Simulation summary

Compound; Symmetry; Functional; 50 K vibrational entropy [J/(mol K)]; 100 K vibrational entropy [J/(mol K)]; 200 K vibrational entropy [J/(mol K)]; 298 K vibrational entropy [J/(mol K)]; 600 K vibrational entropy [J/(mol K)]; 1000 K vibrational entropy [J/(mol K)]
HgCdTe2; P-4m2; r²SCAN+rVV10; 53.2; 102.8; 165.6; 204.4; 273.2; 324.0
orthorhombic BaAu2GeS4; #20; r2SCAN meta-GGA; 57.6; 125.6; 227.2; 296.8; 430.4; 531.2
MgP6N12H4; Cmce; r2SCAN meta-GGA; 5; 32; 120; 212; 465; 706
orthorhombic CaMnO2; #59; r²SCAN+U; 3.6; 18.8; 56.4; 87.6; 151.2; 200.8
Mn(AsF6)2; I-42d; r²SCAN+U; 51; 122; 250; 356; 580; 764
Ba3NdRu2O9; P63/m; r2SCAN meta-GGA; 44; 128; 276; 390; 626; 810
monoclinic MnAsS4; #12; r²SCAN+rVV10; 9.6; 37.8; 102.6; 152.4; 250.8; 325.8
triclinic TeS; #1; r²SCAN+rVV10; 14.8; 33.8; 61.0; 79.0; 112.8; 138.0